DFT results

According to DFT (LDA), stannite Zn2CuInS4 (I-42m) (remark: doubtful) has an average ε∞ of 7.850 and a directionally averaged long-wavelength refractive index of 2.802.
At the DFT-PBEsol level, hexagonal MgPbSSe (P6̄m2) (ε_biax = +1.6% in the (0001) plane) (remark: doubtful) shows an average ε∞ of 10.55 and a directionally averaged long-wavelength refractive index of 3.248.